Calculated properties

- In2PAs in Pm, under biaxial strain of +1% in the (100) plane: LDA calculated Eg 0.0 eV
- orthorhombic CaZrO3, chlorine dopant on an oxygen site (Cl_O), Wyck. 4c, x/a = 0.46, y/b = 0.25, z/c = 0.61: r2SCAN with HSE06 band edges (remark: further charges may be stable) PL band width W(300 K) for hole capture by the 0 state 0.61 eV
- K3Ag3P2 in R-3m: PBEsol conduction-band effective mass 0.28 m_e
- Sr3Rh2O7 in I4/mmm: r2SCAN on-site magnetic moment m_Rh 0.58 μ_B
- Co4Ga in I4/m: r2SCAN modulus of rigidity 69.1 GPa, tensile modulus 184 GPa, Poisson ratio 0.33, ρ 8.91 g cm⁻³, bulk modulus under hydrostatic loading 185 GPa, AU 4.1
- HFeOSe in Pm, under biaxial strain of -3% in the (010) plane: PBEsol electronic density of states near the Fermi level (within about 0.2 eV) 0.481 states/eV per atom, maximum atom-resolved spin moment 2.730 μ_B, E_strained − E_unstrained 6.350 meV/atom, direction-averaged in-plane stress σip (positive for tension) -2.678 GPa
- Sr2MgP2 in Ibam: r2SCAN+rVV10 main component Vzz of the EFG tensor at Sr -4.85 ×10²¹ V/m², asymmetry parameter η of the Sr EFG tensor 0.43, absolute value of eQV_zz/h at the strontium nucleus 35.8 MHz, frequency of the uppermost Sr NQR line 5.88 MHz, main component Vzz of the EFG tensor at Mg 0.59 ×10²¹ V/m², asymmetry parameter η of the Mg EFG tensor 0.25
- CaTiF6 in R-3m: HSE06+BSE binding energy Eb of the lowest-energy direct exciton 3.046 eV, optical gap (lowest bright exciton) 4.293 eV, index of refraction n at a wavelength of 589 nm accounting for electron-hole attraction 1.648
- Zn5Se4S in R3m, fluorine dopant on a sulfur site (F_S): DD-RSH-CAM ε(+/−) − Ev 2.50 eV, Ec − ε(+/−) 0.58 eV
- Ti13Si3 in Pmm2: r2SCAN nearest-neighbour spacing d(Ti–Ti) 2.66 Å, minimum titanium–silicon bond distance d_min 2.70 Å
- B6O in R-3m, mobile electrons: HSE06 + SOC max. power factor/τ (T = 300 K) 2.4 ×10¹⁰ W/(m K² s), max. power factor/τ (T = 600 K) 6.7 ×10¹⁰ W/(m K² s), max. power factor/τ (T = 900 K) 12 ×10¹⁰ W/(m K² s)
- ZrCo4Sn in F-43m: PBEsol C44 59.05 GPa, maximum atom-resolved spin moment 0.833 μ_B, Poisson's ratio (Voigt–Reuss–Hill average) 0.368, longitudinal wave velocity of the polycrystalline aggregate 5.293 km/s, polycrystalline shear wave velocity 2.420 km/s, Debye temperature from elastic constants 344.2 K